AgCuCdSnSe₄ in #82 / r2SCAN+rVV10 / field gradient Vzz (Cd): -4.42 ×10²¹ V/m² / field gradient's asymmetry (Cd): 0.00 / field gradient Vzz (Sn): 1.47 ×10²¹ V/m² / field gradient's asymmetry (Sn): 0.00 / field gradient Vzz (Se): 25.7 ×10²¹ V/m² / field gradient's asymmetry (Se): 0.33